optB88-vdW run on orthorhombic Cs2PbBrI3 (Immm) finished: unit cell volume (Z = 2) = 724.4 Å³
r2SCAN meta-GGA run on monoclinic Zr3CN2 (C2/m) finished: volume of the conventional unit cell = 297.9 Å³, number of atoms in the cell = 24
r2SCAN meta-GGA run on Pd4Au5 (C2/m) (remark: doubtful: two programs disagree under PBEsol) finished: unit cell volume = 294.6 Å³, number of atoms in the cell = 18
r2SCAN+rVV10 run on PbAl2Cl8 (C2/c) finished: conventional cell volume = 1203 Å³, number of formula units Z = 4
DFT (PBEsol) run on monoclinic AlInGa2P3As (Cm) finished: conventional cell volume = 352.2 Å³, number of atoms in the cell = 16
r2SCAN meta-GGA run on cubic Cu3CdTi4O12 (Im-3) finished: cell volume V = 402.8 Å³, number of formula units Z = 2, volume per atom = 10.07 Å³
r2SCAN+D3(BJ) run on WMoS3Se (Cm) finished: unit-cell volume = 222.9 Å³, number of atoms in the cell = 12
DFT (PBEsol) run on orthorhombic TiW2NbSi4 (Pmm2) finished: conventional cell volume (Z = 1) = 117.7 Å³
PBE+D3(BJ) run on Sn2S3Se (P3m1) finished: conventional cell volume (6 atoms) = 140.2 Å³
PET-OMAD-S+D3(BJ) (machine-learned potential) run on cubic CsRbPdCl6 (F-43m) finished: cell volume (Z = 4) = 919.9 Å³
r2SCAN meta-GGA run on tetragonal ErW7Ir2 (P4/mmm) finished: unit cell volume = 165.9 Å³, number of atoms in the cell = 10
PBEsol+D3(BJ) run on monoclinic Zn2Cd2S2SeTe (C2) finished: unit-cell volume = 383.3 Å³, number of atoms in the cell = 16, volume per atom = 23.96 Å³
SG4 run on rhombohedral Zn3Ga2Se6 (R3) finished: unit cell volume (hexagonal axes, Z = 3) = 768.7 Å³, volume per atom = 23.29 Å³
PET-OMAD-S (machine-learned potential) run on hexagonal burnt lime (P6_3/mmc) finished: unit cell volume = 64.25 Å³, number of formula units Z = 2
DFT (PBEsol) run on orthorhombic Ti3Al5 (Pmmm) finished: cell volume (Z = 1) = 125.2 Å³, volume per atom = 15.65 Å³
r2SCAN+rVV10 run on h-BN-type zinc monoxide (P6_3/mmc) finished: volume of the conventional unit cell = 44.84 Å³, number of atoms in the cell = 4
LAK run on cubic NiCu2 (Fm-3m) finished: cell volume = 169.7 Å³, number of atoms in the cell = 12, volume per atom = 14.14 Å³
r2SCAN meta-GGA run on trigonal AcCuSO6 (P312) finished: unit-cell volume = 109.7 Å³, number of formula units Z = 1
DFT (PBEsol) run on rhombohedral Mg2SnGeO6 (R3) finished: unit cell volume (hexagonal axes) = 316.1 Å³, number of atoms in the cell = 30
PET-MAD-S 1.6 (machine-learned potential) run on hexagonal V2CS (P6_3/mmc) finished: volume of the conventional unit cell = 91.49 Å³, number of formula units Z = 2
DFT (PBEsol) run on GaIn3Sb2PAs (Pm) finished: unit cell volume = 232.7 Å³, number of atoms in the cell = 8, volume per atom = 29.09 Å³
r2SCAN+rVV10 run on β-gallium monoselenide finished: unit cell volume (8 atoms) = 196.6 Å³, volume per atom = 24.58 Å³
vdW-DF2 run on trigonal FrLi3S2 (P-3m1) finished: conventional cell volume = 205.1 Å³, number of formula units Z = 1, volume per atom = 34.19 Å³
PET-OMAD-S (machine-learned potential) run on hexagonal LaB4C4 (P-6m2) finished: cell volume = 115.6 Å³, number of atoms in the cell = 9